Simulation summary

Compound, Functional, Remark, Scalar pressure P [GPa]
a-C0.78H0.22 (ρ = 2.332 g/cm³), r²SCAN+rVV10, a learned potential made the glass, 8.3
a-Si0.6B0.4 (ρ = 1.956 g/cm³), r²SCAN+rVV10, a learned potential made the glass, -5.6
a-B36Si64 (ρ = 2.424 g/cm³), r²SCAN+rVV10, a learned potential made the glass, 0.2